Task: estimate the r2SCAN meta-GGA result for GaIrOsZr [F-43m].
Answer: net magnetic moment μ 0.00 μB per atom

Q: What does DFT (PBEsol) give for H4LiNi3 [Pm-3m]?
A: The formation energy from the elements is -0.24 eV/atom.